DFT results

Compound  Space group  Theory  Result
SrCaAuSi3  Fmmm  DFT-r2SCAN  Sr 4d partial density of states at the Fermi level per eV per Sr atom 0.14; Ca 3d partial density of states at the Fermi level per eV per Ca atom 0.15; Au 5d partial density of states at the Fermi level per eV per Au atom 0.024; Si 3p partial density of states at the Fermi level per eV per Si atom 0.11
LaTl2Bi2  Cmcm  r²SCAN+rVV10, with independent particles  film k at 248 nm 2.54; real part of the film's complex refractive index at 248 nm 1.26
Sc3Cu3Zn8  Immm  DFT-r2SCAN  Sc 3d partial density of states at the Fermi level per eV per Sc atom 1.40; Cu 3d partial density of states at the Fermi level per eV per Cu atom 0.13; Zn 3d partial density of states at the Fermi level per eV per Zn atom 0.012
ScAgIn  P-6m2  DFT-r2SCAN  worst-axis ρ_0λ 18.8 ×10⁻¹⁶ Ω m²; current spin polarisation P 6 %